{"formula": "Ru3O4", "sg": "Fd-3m", "xc": "r2SCAN", "remark": "doubtful", "unit cell volume (Z = 8) [Å³]": 644.2}